First-principles data

La2MnAl3 (#166); r2SCAN; states at the Fermi level per eV per atom of its element (La 5d) 0.70; states at the Fermi level per eV per atom of its element (La 4f) 0.11; states at the Fermi level per eV per atom of its element (Mn 3d) 0.50; states at the Fermi level per eV per atom of its element (Al 3p) 0.27
Ti3Ru4Ga (#166); r2SCAN; shear modulus 106 GPa; Young's modulus 275 GPa; Poisson ratio 0.30; density 9.07 g/cm³; hydrostatic bulk modulus 231 GPa; universal anisotropy index 0.09
CaSc2SiS2 (Cmcm); r2SCAN; volume 19 Å³ per atom
FrSH (#87); r2SCAN+rVV10 shifted to the HSE06 gap; refractive index at long wavelengths 1.89; electronic permittivity 3.58; refractive index at 589 nm 1.94; birefringence at long wavelengths 0.042; birefringence at 589 nm 0.046; Abbe number 25
ZrTiIr4Cu2 (#123), superlattice with 2/2 periodicity; r2SCAN; volume 14 Å³ per atom
InAl2As2Sb (I-4m2), (100) surface, 6.3 Å film; r2SCAN; calculated smallest direct gap 0.775 eV
Ho6CoTe2 (#189), neutral Ho vacancy (VHo), Wyckoff position 3f at (0.4, 0, 0), in the Ho-rich limit; r2SCAN+rVV10; formation energy 1.4 eV
Cs2CaZn3F12 (#166); r2SCAN; site moments (Zn) 0.23 μB
SrCd2O3 (Immm), (010) surface; r2SCAN (remark: perhaps lowered by a distortion); surface energy 0.7 J/m²
Sc3Ni (Pnma), (100) surface, no spin; r2SCAN; surface energy 1.4 J/m²
Ge2Sb2S5 (#164), electrons in the conduction band; HSE06 with spin–orbit coupling; Seebeck coefficient at 900 K (doping 1e+18 per cm³) -64 μV/K; Seebeck coefficient at 900 K (doping 1e+19 per cm³) -68 μV/K; Seebeck coefficient at 900 K (doping 1e+20 per cm³) -101 μV/K; Seebeck coefficient at 900 K (doping 1e+21 per cm³) -85 μV/K
C8H4N4S2 (#14); r2SCAN+rVV10 shifted to the HSE06 gap; calculated onset above band gap 0.23 eV; onset of direct absorption at 10 per μm 3.23 eV; direct absorption at 589 nm 0.00 per μm; efficiency of an ideal solar cell 0.5 μm thick by direct absorption 5.6 %